fluorite-type SrCl2 (Fm-3m) by DFT (PBEsol) → conventional cell volume (12 atoms) 330.5 Å³
AsClSe (P2₁/m) by vdW-DF2 → cell volume (Z = 2) 165.1 Å³
CuGaSnZr (P1̄) by DFT (r2SCAN) → unit cell volume (4 atoms) 71.20 Å³
Cu₃NaO₂ (R3̄m) by DFT (PBEsol) → volume of the conventional unit cell (hexagonal axes, Z = 3) 257.5 Å³
B₁₂Zr (Fm3̄m) by DFT (r2SCAN) → unit cell volume (52 atoms) 404.0 Å³
B₄IrNd₂Ru₃ (P4̄m2) by DFT (r2SCAN) → unit cell volume (Z = 1) 153.2 Å³
Cd₂GeP₄Sn (I4̄) by r2SCAN+rVV10 → unit cell volume 379.2 Å³, number of atoms in the cell 16
CaIn2Bi (C2/m) by DFT (PBEsol) → cell volume 215.9 Å³, number of atoms in the cell 8
S₂Sn (I4₁/amd) by r2SCAN+rVV10 → unit cell volume (12 atoms) 295.4 Å³
BeNa₂P₂Pb (P3m1) by DFT (LDA) → unit cell volume (Z = 1) 124.2 Å³, volume per atom 20.71 Å³
HfO₈Si₃ (C2/m) by PET-OMat-S (machine-learned potential) → volume of the conventional unit cell 218.4 Å³, number of formula units Z 2
Pd₃Se₂ (R32) by optB86b-vdW → unit cell volume (hexagonal axes) 282.8 Å³, number of formula units Z 3